First-principles data

r²SCAN gives Nb4MgO10 [P1] (T/K = 300) a lattice thermal conductivity along the a axis within a single 100 nm grain of 4.1 W m⁻¹ K⁻¹, a lattice thermal conductivity κ_L of an individual 100 nm crystallite along the b axis of 4.3 W m⁻¹ K⁻¹ and an intragranular κ_lat along the c axis (grain size 100 nm) of 3.5 W m⁻¹ K⁻¹. r²SCAN+rVV10 predicts that Al3FeHo2 [R-3m] has a calculated density of 6.86 g cm⁻³, a formation energy ΔE_cp relative to the most competing phases of 13 meV per atom and a density of states at the Fermi level of 0.74 per eV per atom. r²SCAN+rVV10 with HSE06 band edges gives a Br interstitial in zirconium nitride bromide [R-3m] (in the growth environment that most promotes this defect) a formation energy at the VBM for charge state +1 of 3.15 eV, a formation energy at the VBM for charge state 0 of 5.23 eV and a formation energy at the VBM for charge state -1 of 6.69 eV. HSE06 predicts that ScCaIO6 [P-31c] has a calculated bandgap energy of 4.76 eV.